Computed values

Al2Ga3InAs2N4 (space group Cm) / GGA-PBE / unit-cell volume: 367.4 Å³ / number of formula units Z: 2 / volume per atom: 15.31 Å³
CdHgTe2 (space group P3m1) / HSE / unit-cell volume: 283.0 Å³ / number of formula units Z: 2
RhReSr2O6 (space group R-3) / r²SCAN / unit-cell volume (hexagonal axes): 373.6 Å³ / number of atoms in the cell: 30
Ba2AuCu (space group Fm-3m) / AM05 / unit-cell volume (16 atoms): 476.0 Å³ / volume per atom: 29.75 Å³
InBi2Te4Cl (space group C2/m) / r²SCAN / unit-cell volume: 545.2 Å³ / number of formula units Z: 2
Ta3NaN4 (space group P63/mmc) / r²SCAN / unit-cell volume (Z = 2): 179.7 Å³
Mn21C6As2 (space group Fm-3m) / GGA-PBE / unit-cell volume: 1143 Å³ / number of formula units Z: 4
MnScBO4 (space group Pmc21) / PBE+U / unit-cell volume (28 atoms): 311.9 Å³ / volume per atom: 11.14 Å³
TiCuNaS3 (space group Pnma) / r²SCAN / unit-cell volume: 441.1 Å³ / number of atoms in the cell: 24
Cs2TiSe3 (space group Cmcm) / HSEsol / unit-cell volume (Z = 4): 812.4 Å³
Mn2ZnCa3N4 (space group P3m1) / r²SCAN+rVV10 / unit-cell volume (Z = 1): 137.4 Å³
Zn4Ru2Y3 (space group C2/m) / SG4 / unit-cell volume (18 atoms): 334.6 Å³
AuPt5 (space group P4/mmm) / r²SCAN / unit-cell volume: 93.89 Å³ / number of atoms in the cell: 6
CaAs2O6 (space group P63/mcm) / r²SCAN / unit-cell volume: 208.1 Å³ / number of formula units Z: 2
PdK2F3Cl (space group Amm2) / GGA-PBEsol / unit-cell volume (Z = 2): 274.9 Å³
LuAlCO (space group P63mc) / GGA-PBEsol / unit-cell volume (8 atoms): 101.0 Å³
Ni2LaGe2 (space group I4/mmm) / r²SCAN+rVV10+SOC / unit-cell volume: 171.3 Å³ / number of formula units Z: 2
CuAu-ordered GaInSb2 / RPBE / unit-cell volume: 136.4 Å³ / number of atoms in the cell: 4
TiSiC2 (space group P3m1) / GGA-PBE / unit-cell volume: 47.12 Å³ / number of formula units Z: 1 / volume per atom: 11.78 Å³
AlRuLa2O6 (space group P4/mmm) / CHGNet 0.3.0 (machine-learned potential) / unit-cell volume: 119.2 Å³ / number of atoms in the cell: 10
Co (space group Fm-3m) / PET-OMat-S (machine-learned potential) / unit-cell volume (4 atoms): 43.47 Å³
Ru5Mo2 (space group R-3m) / PET-OMat-S (machine-learned potential) / unit-cell volume (hexagonal axes, Z = 3): 302.3 Å³
GaAgPdBa (space group R3m) / GGA-PBEsol / unit-cell volume (hexagonal axes, 12 atoms): 290.5 Å³
PbNa (space group R-3m) / RPBE / unit-cell volume (hexagonal axes): 187.8 Å³ / number of formula units Z: 3
TmCo4Sn8 (space group I4/mmm) / GGA-PBE / unit-cell volume (26 atoms): 514.0 Å³ / volume per atom: 19.77 Å³
hcp Li (space group P63/mmc) / r²SCAN / unit-cell volume: 41.39 Å³ / number of atoms in the cell: 2 / volume per atom: 20.70 Å³
BaSr2Ca2O5 (space group C2/m) / SevenNet-0 (machine-learned potential) / unit-cell volume: 342.0 Å³ / number of formula units Z: 2
AlGaInAs3 (space group P3m1) / MACE-MPA-0 (machine-learned potential) / unit-cell volume (Z = 1): 152.5 Å³ / volume per atom: 25.42 Å³
CoCsF3 (space group C2/m) / r²SCAN+U / unit-cell volume (Z = 6): 499.8 Å³
Ir2Cr2KO8 (space group C2/m) / PBE+U / unit-cell volume (26 atoms): 324.0 Å³
InGaO3 (space group P2/m) / GAM / unit-cell volume: 185.2 Å³ / number of formula units Z: 2
CuLi2P4O12 (space group P-1) / r²SCAN+U / unit-cell volume (19 atoms): 225.2 Å³